Calculated properties

formula; space group; case; method; remark; result
francium zinc hydride FrZnH3; P21/c; -; DFT-r2SCAN; -; "distance to the convex hull 0.0 meV per atom; ρ 4.59 g cm⁻³; SOC-corrected formation energy -0.216 eV atom⁻¹"
nickel zirconium oxide NiZrO3; R-3; +1% biaxial strain in the (10-10) plane; DFT-PBEsol; without LO-TO splitting; maximum zone-center phonon frequency (no LO-TO splitting) 633 1/cm